DFT results

Gd2Cu2Tl in Cmmm, No. 65
functional: r2SCAN
interband ε2 (3 eV): 11
interband ε2 (5 eV): 5.8

V3W in P4/mmm, No. 123
functional: r2SCAN
interband ε2 (3 eV): 20
interband ε2 (5 eV): 15